According to r2SCAN, tetragonal BaPbO3 (I4/mcm) has an electron density of states mass of 0.36 m_e, an effective density of conduction states at 300 K of 5.4e+18 per cm³, a hole mass of 0.80 m_e, a hole density of states mass of 1.8 m_e, an effective density of valence states at 300 K of 6.2e+19 per cm³ and a distance to the next valence band of 0.07 eV.
At the PBEsol level, Au₂RbK₂CsP₂ (No. 6) (+2% (001) biaxial strain) shows a theoretical smallest direct gap of 0.925 eV.